Calculated properties

[DFT (PBEsol)] CdAl₄O₇ (space group C2/c, no. 15): volume of the unit cell = 585.3 Å³, number of formula units Z = 4
[DFT-LDA] rutile-type silica: cell volume (Z = 2) = 45.64 Å³
[r2SCAN meta-GGA] Nb6PtAu (space group Pm-3): conventional cell volume (8 atoms) = 139.9 Å³, volume per atom = 17.49 Å³
[r2SCAN meta-GGA] MgPb₂S₂Se (space group I4/mmm, no. 139): cell volume = 298.8 Å³, number of formula units Z = 2, volume per atom = 24.90 Å³
[PET-MAD-S 1.6 (machine-learned potential)] Sn₃GeTe₄ (space group R3m, no. 160): cell volume (hexagonal axes) = 772.2 Å³, number of formula units Z = 3
[r2SCAN meta-GGA] TiNb₂CN₂ (space group I4/mmm, no. 139): unit cell volume = 127.5 Å³, number of atoms in the cell = 12, volume per atom = 10.63 Å³
[HISS] Rb₂SnBr₂Cl₄ (space group I4/mmm, no. 139): unit cell volume = 569.8 Å³, number of atoms in the cell = 18
[r2SCAN meta-GGA] SrZnAgSn₂ (space group I4̄m2, no. 119): unit cell volume = 251.2 Å³, number of atoms in the cell = 10, volume per atom = 25.12 Å³